First-principles data

Ti6Cu8Be15 (space group No. 225) was studied in DFT (r2SCAN), where its conventional cell volume (116 atoms) equals 1225 Å³.